Simulation summary

formula & space group & method & electronic mean free path ℓ (300 K, phonon scattering only) [nm] & intrinsic (phonon-limited) resistivity ρ at room temperature [micro-ohm cm] \\
\hline
GaPt$_{12}$Mn$_3$ & P4/mmm, No. 123 & phonons alone in PBEsol, with the spins held in order, at 300 K & 6.9 & 18.52 \\